| formula | space group | method | vibrational frequency with the highest IR intensity [cm-1] | maximum IR mode intensity [km/mol] | total infrared absorption intensity [km/mol] | highest polar LO phonon frequency [cm-1] |
|---|---|---|---|---|---|---|
| α-calcium silicon nitride | - | r²SCAN | 688 | 496 | 4786 | 1033 |
| AlPO4 | P21 | r²SCAN | 1107 | 1046 | 4523 | 1282 |
| Ba3BP3O12 | Ibca | r²SCAN | 1109 | 1940 | 12894 | 1191 |
| cubic CaGd$_{2}$O$_{4}$ | Fd$\bar{3}$m | r2SCAN and HSE06 | 249 | 3553 | 5382 | 563 |
| rhombohedral Cd$_{4}$SeS$_{3}$ | R3m | r2SCAN+rVV10 and r2SCAN | 232 | 1063 | 2026 | 298 |
| monoclinic Na$_{2}$TeO$_{3}$ (sodium tellurite) | P2$_{1}$/c | r²SCAN | 633 | 739 | 2564 | 745 |
| UH₄C₈O₆ | P1̄ | r2SCAN+rVV10 and r2SCAN | 1499 | 3786 | 11038 | 3203 |
| Ruddlesden-Popper SrLa$_{2}$Al$_{2}$O$_{7}$ | I4/mmm | r²SCAN | 436 | 3187 | 10315 | 807 |
| monoclinic InSbSe | Cm | r2SCAN+rVV10 and r2SCAN | 157 | 119 | 565 | 215 |
| hexagonal GdScO$_{3}$ (gadolinium scandate) | P6$_{3}$/mmc | r2SCAN and HSE06 | 295 | 2100 | 4862 | 706 |
| BaZnGeSe4 | Ama2 | r2SCAN+rVV10 and r2SCAN | 207 | 258 | 1167 | 305 |
| monoclinic HfZr$_{2}$S$_{6}$ | C2/m | r2SCAN+rVV10 and r2SCAN | 161 | 3231 | 6760 | 345 |
| monoclinic CuGa$_{5}$Te$_{8}$ | C2 | r2SCAN+rVV10 and r2SCAN | 172 | 284 | 2004 | 234 |
| triclinic SrSbF$_{7}$ | P$\bar{1}$ | r²SCAN | 626 | 326 | 1723 | 712 |
| orthorhombic Sr$_{2}$ZnSb$_{2}$ | Cmc2$_{1}$ | r2SCAN+rVV10 and r2SCAN | 148 | 312 | 982 | 183 |
| tetragonal Ba$_{6}$Fe$_{8}$S$_{15}$ | I4/m | r2SCAN and PBEsol+U | 254 | 2409 | 9892 | 386 |